{"formula": "Sr-Pt-Ag compound Sr4Pt2Ag", "sg": "R-3m, no. 166", "xc": "r²SCAN", "field gradient Vzz (Ag) [×10²¹ V/m²]": -0.45, "field gradient's asymmetry (Ag)": 0.00}
{"formula": "CaFeSi3", "sg": "I4mm", "xc": "r²SCAN", "field gradient Vzz (Ca) [×10²¹ V/m²]": 1.41, "field gradient's asymmetry (Ca)": 0.03, "quadrupole coupling size (Ca) [MHz]": 1.39, "highest NQR line (Ca) [MHz]": 0.298, "field gradient Vzz (Fe) [×10²¹ V/m²]": -0.88, "field gradient's asymmetry (Fe)": 0.46}
{"formula": "Sn3TeS2", "sg": "Immm, no. 71", "xc": "r²SCAN+rVV10", "field gradient Vzz (Te) [×10²¹ V/m²]": -8.33, "field gradient Vzz (S) [×10²¹ V/m²]": 1.20, "quadrupole coupling size (S) [MHz]": 2.02, "highest NQR line (S) [MHz]": 1.01}
{"formula": "CaLaCu", "sg": "Cmcm", "xc": "r²SCAN", "field gradient Vzz (Ca) [×10²¹ V/m²]": 1.71, "field gradient's asymmetry (Ca)": 0.71, "quadrupole coupling size (Ca) [MHz]": 1.68, "highest NQR line (Ca) [MHz]": 0.342, "field gradient Vzz (La) [×10²¹ V/m²]": -7.92, "field gradient's asymmetry (La)": 0.10}
{"formula": "CsAgTe3 (cesium silver telluride)", "sg": "C2/c, no. 15", "xc": "r²SCAN+rVV10", "field gradient Vzz (Cs) [×10²¹ V/m²]": 2.88, "field gradient's asymmetry (Cs)": 0.30, "quadrupole coupling size (Cs) [MHz]": 0.239, "highest NQR line (Cs) [MHz]": 0.051, "field gradient Vzz (Ag) [×10²¹ V/m²]": -15.6, "field gradient's asymmetry (Ag)": 0.07}
{"formula": "disilver selenide", "sg": "Cmcm, no. 63", "xc": "r²SCAN", "field gradient Vzz (Se) [×10²¹ V/m²]": -2.49, "field gradient's asymmetry (Se)": 0.59}
{"formula": "bastnaesite cerium(III) carbonate fluoride", "xc": "r²SCAN+U", "field gradient Vzz (C) [×10²¹ V/m²]": 3.17, "field gradient's asymmetry (C)": 0.06}
{"formula": "Pr2SiO4Te", "sg": "P21/c", "xc": "r²SCAN", "field gradient Vzz (Si) [×10²¹ V/m²]": -1.70, "field gradient's asymmetry (Si)": 0.50, "field gradient Vzz (Te) [×10²¹ V/m²]": 5.66, "field gradient's asymmetry (Te)": 0.59}